Simulation summary

compound, space group, case, theory, result
Hf2Ta3NbN6, P-6m2, -, PET-OMAD-S (machine-learned potential), atomic volume 11 A^3/atom
Li6BiSb, P4/mmm, 1 + 1 superlattice, r2SCAN, mh* (harmonic average over directions) 0.266 m₀
SrInSn4, F-43m, -, r2SCAN, N(EF) 0.50 per eV per atom
SrFeOS, P21/m, -, r2SCAN, largest local spin moment inside an integration sphere 3.21 Bohr magnetons
La2Cu4ZnSi3, P-4m2, -, r2SCAN, N(EF) 0.39 per eV per atom
La6Cu2SiGeSe14, P3, -, LDA, computed VBM–CBM gap 1.4 eV
SrYF5, C2/c, "O on F's site, site 4e at 0 0.88 0.25", HSE06, acceptor ionization energy (0/-1) 4.08 eV; E_CBM - E(0/-1) 5.41 eV
C3H7NO5, P21/c, -, r2SCAN+rVV10, electron density-of-states effective mass 5.7 m₀; effective density of states in the conduction band at 300 K 3.4e+20 per cm³; gap to the next-higher conduction band 0.00 eV; hole eff. mass 7.5 m₀; density of states effective mass of holes 13 m₀; valence-band effective DOS at 300 K 1.2e+21 per cm³